At the r²SCAN level, Mg2Au6ZnAl (space group P-1, No. 2) shows an electric field gradient V_zz at Mg of -0.47 ×10²¹ V/m², an EFG asymmetry parameter η at the Mg site of 0.82, a Mg quadrupolar coupling magnitude of 2.24 MHz, a highest Mg NQR frequency of 0.610 MHz, an electric field gradient V_zz at Zn of -5.10 ×10²¹ V/m² and an EFG asymmetry parameter η at the Zn site of 0.82.
At the r²SCAN level, Ba2LaCu2TaO8 (space group P4/mmm, No. 123) shows an electric field gradient V_zz at Ba of 3.66 ×10²¹ V/m², an EFG asymmetry parameter η at the Ba site of 0.00, a Ba quadrupolar coupling magnitude of 20.9 MHz, a highest Ba NQR frequency of 10.4 MHz, an electric field gradient V_zz at La of -8.48 ×10²¹ V/m² and an EFG asymmetry parameter η at the La site of 0.00.
At the r²SCAN level, Y2Al2Ge (space group Cmcm, No. 63) shows an electric field gradient V_zz at Ge of 4.01 ×10²¹ V/m², an EFG asymmetry parameter η at the Ge site of 0.19, a Ge quadrupolar coupling magnitude of 19.0 MHz and a highest Ge NQR frequency of 3.16 MHz.
At the r2SCAN+rVV10 level, Sr2RhPdBi4 (space group Amm2, No. 38) shows an electric field gradient V_zz at Rh of -1.20 ×10²¹ V/m², an EFG asymmetry parameter η at the Rh site of 0.15, an electric field gradient V_zz at Pd of 2.18 ×10²¹ V/m², an EFG asymmetry parameter η at the Pd site of 0.96, a Pd quadrupolar coupling magnitude of 34.8 MHz and a highest Pd NQR frequency of 9.26 MHz.
At the r²SCAN level, CeRhSn (space group P-62m, No. 189) shows an electric field gradient V_zz at Sn of 8.53 ×10²¹ V/m² and an EFG asymmetry parameter η at the Sn site of 0.54.
According to r²SCAN, BaMn3Ge2 (space group P63/mmc, No. 194) has an electric field gradient V_zz at Ba of -8.40 ×10²¹ V/m², an EFG asymmetry parameter η at the Ba site of 0.00, a Ba quadrupolar coupling magnitude of 47.9 MHz, a highest Ba NQR frequency of 24.0 MHz, an electric field gradient V_zz at Ge of 1.62 ×10²¹ V/m² and an EFG asymmetry parameter η at the Ge site of 0.00.
According to r²SCAN, PaMnFeP2 (space group I-4m2, No. 119) has an electric field gradient V_zz at P of 5.46 ×10²¹ V/m² and an EFG asymmetry parameter η at the P site of 0.25.
According to r²SCAN, Ba2InGa3Al4 (space group P-4m2) has an electric field gradient V_zz at Ba of 4.03 ×10²¹ V/m², an EFG asymmetry parameter η at the Ba site of 0.13, a Ba quadrupolar coupling magnitude of 23.0 MHz, a highest Ba NQR frequency of 11.5 MHz, an electric field gradient V_zz at In of -12.3 ×10²¹ V/m² and an EFG asymmetry parameter η at the In site of 0.00.
At the r2SCAN+rVV10 level, BiInBr4 (space group C2/c, No. 15) shows an electric field gradient V_zz at Bi of 8.24 ×10²¹ V/m², an EFG asymmetry parameter η at the Bi site of 0.27, a Bi quadrupolar coupling magnitude of 84.1 MHz, a highest Bi NQR frequency of 13.9 MHz, an electric field gradient V_zz at In of 3.26 ×10²¹ V/m² and an EFG asymmetry parameter η at the In site of 0.63.
According to r²SCAN, LiNbWO6 (space group P-421m) has an electric field gradient V_zz at Li of -0.173 ×10²¹ V/m², an EFG asymmetry parameter η at the Li site of 0.40, a Li quadrupolar coupling magnitude of 0.167 MHz, a highest Li NQR frequency of 0.086 MHz, an electric field gradient V_zz at Nb of -3.06 ×10²¹ V/m² and an EFG asymmetry parameter η at the Nb site of 0.65.
According to r²SCAN, ordered Hf0.5Ti0.5Si (space group P21/m, No. 11) has an electric field gradient V_zz at Hf of -4.26 ×10²¹ V/m², an EFG asymmetry parameter η at the Hf site of 0.60, a Hf quadrupolar coupling magnitude of 347 MHz, a highest Hf NQR frequency of 71.6 MHz, an electric field gradient V_zz at Ti of -0.49 ×10²¹ V/m² and an EFG asymmetry parameter η at the Ti site of 0.67.
According to r2SCAN+rVV10, C3H7NO4 (space group Pna21, No. 33) has an electric field gradient V_zz at N of -3.46 ×10²¹ V/m², an EFG asymmetry parameter η at the N site of 0.08, a N quadrupolar coupling magnitude of 1.71 MHz and a highest N NQR frequency of 1.32 MHz.
At the r²SCAN level, Ti2AuC (space group R-3m) shows an electric field gradient V_zz at Ti of 1.72 ×10²¹ V/m², an EFG asymmetry parameter η at the Ti site of 0.00, a Ti quadrupolar coupling magnitude of 10.3 MHz, a highest Ti NQR frequency of 2.20 MHz, an electric field gradient V_zz at C of 0.08 ×10²¹ V/m² and an EFG asymmetry parameter η at the C site of 0.00.
According to r2SCAN+rVV10, Cs2GeO2S (space group C2/m, No. 12) has an electric field gradient V_zz at Ge of 11.7 ×10²¹ V/m², an EFG asymmetry parameter η at the Ge site of 0.82, a Ge quadrupolar coupling magnitude of 55.5 MHz, a highest Ge NQR frequency of 8.73 MHz, an electric field gradient V_zz at S of 15.5 ×10²¹ V/m² and an EFG asymmetry parameter η at the S site of 0.20.
At the r2SCAN+U level, thortveitite-type Ni2As2O7 shows an electric field gradient V_zz at Ni of 0.88 ×10²¹ V/m², an EFG asymmetry parameter η at the Ni site of 0.37, a Ni quadrupolar coupling magnitude of 3.46 MHz, a highest Ni NQR frequency of 1.77 MHz, an electric field gradient V_zz at As of 15.7 ×10²¹ V/m² and an EFG asymmetry parameter η at the As site of 0.11.
According to r²SCAN, Rb2NaCdF6 (space group Fm-3m) has an electric field gradient V_zz at Rb of 0.00 ×10²¹ V/m², an electric field gradient V_zz at Na of 0.00 ×10²¹ V/m², an electric field gradient V_zz at Cd of 0.00 ×10²¹ V/m², an electric field gradient V_zz at F of 12.0 ×10²¹ V/m² and an EFG asymmetry parameter η at the F site of 0.00.
At the r²SCAN level, Sc(SO4)(OH) (space group C2/c) shows an electric field gradient V_zz at Sc of -4.44 ×10²¹ V/m², an EFG asymmetry parameter η at the Sc site of 0.26, a Sc quadrupolar coupling magnitude of 23.6 MHz, a highest Sc NQR frequency of 5.03 MHz, an electric field gradient V_zz at H of 4.20 ×10²¹ V/m² and an EFG asymmetry parameter η at the H site of 0.07.
According to r²SCAN, CaScAu2 (space group P4/mmm) has an electric field gradient V_zz at Ca of 1.72 ×10²¹ V/m², an EFG asymmetry parameter η at the Ca site of 0.00, a Ca quadrupolar coupling magnitude of 1.69 MHz, a highest Ca NQR frequency of 0.363 MHz, an electric field gradient V_zz at Sc of -1.49 ×10²¹ V/m² and an EFG asymmetry parameter η at the Sc site of 0.00.
According to r²SCAN, Nb2Si (space group I4/mcm, No. 140) has an electric field gradient V_zz at Nb of -2.31 ×10²¹ V/m², an EFG asymmetry parameter η at the Nb site of 0.63, a Nb quadrupolar coupling magnitude of 17.9 MHz, a highest Nb NQR frequency of 2.88 MHz, an electric field gradient V_zz at Si of 4.31 ×10²¹ V/m² and an EFG asymmetry parameter η at the Si site of 0.00.
At the r²SCAN level, Y2PdS (space group Cmcm, No. 63) shows an electric field gradient V_zz at S of 0.99 ×10²¹ V/m², an EFG asymmetry parameter η at the S site of 0.66, a S quadrupolar coupling magnitude of 1.66 MHz and a highest S NQR frequency of 0.888 MHz.
According to r²SCAN, RhPd6Pt (space group P4/mmm) has an electric field gradient V_zz at Rh of -0.69 ×10²¹ V/m² and an EFG asymmetry parameter η at the Rh site of 0.00.
According to r2SCAN+rVV10, ordered Ta0.75Nb0.25S2 (space group R-3m, No. 166) has an electric field gradient V_zz at Ta of -16.1 ×10²¹ V/m², an EFG asymmetry parameter η at the Ta site of 0.04, a Ta quadrupolar coupling magnitude of 1236 MHz, a highest Ta NQR frequency of 265 MHz, an electric field gradient V_zz at Nb of -6.52 ×10²¹ V/m² and an EFG asymmetry parameter η at the Nb site of 0.00.
At the r2SCAN+rVV10 level, C6H2N3O7Tl (space group P21/c, No. 14) shows an electric field gradient V_zz at Tl of -5.82 ×10²¹ V/m² and an EFG asymmetry parameter η at the Tl site of 0.70.
At the r²SCAN level, MgAuZn2 (space group Cmcm, No. 63) shows an electric field gradient V_zz at Mg of 2.22 ×10²¹ V/m², an EFG asymmetry parameter η at the Mg site of 0.63, a Mg quadrupolar coupling magnitude of 10.7 MHz, a highest Mg NQR frequency of 3.00 MHz, an electric field gradient V_zz at Zn of -3.20 ×10²¹ V/m² and an EFG asymmetry parameter η at the Zn site of 0.83.